According to DFT (r2SCAN), KCrSe2 (R-3m) (at 300 K) has a κ_ph ∥ a of 7.8 W m-1 K-1, a phonon thermal conductivity along b of 7.8 W m-1 K-1 and a lattice part of the thermal conductivity along c of 4.1 W m-1 K-1.